Computed values

Formula	Symmetry	Theory	Result
Nb3Co4B7	Cmcm	r²SCAN	volume of the conventional unit cell 514.6 Å³; number of atoms in the cell 56
U2RuC2	I4/mmm	GGA-PBEsol	volume of the conventional unit cell (10 atoms) 142.1 Å³